Computed values

Q: What does DFT-r2SCAN give for AlPt2Mg3La2 (Cm, monoclinic)?
A: The interband part of Im ε(ω) at a photon energy of 0.5 eV is 74, the interband part of Im ε(ω) at a photon energy of 0.75 eV is 44, the interband part of Im ε(ω) at a photon energy of 1 eV is 29, the interband part of Im ε(ω) at a photon energy of 1.25 eV is 24, the interband part of Im ε(ω) at a photon energy of 1.5 eV is 22 and the interband part of Im ε(ω) at a photon energy of 2 eV is 21.